PET-MAD-S 1.6 (machine-learned potential) predicts that AuSn$_{4}$ (space group I4$_{1}$/a) has a ΔE relative to Ccce of 37.60 meV/atom.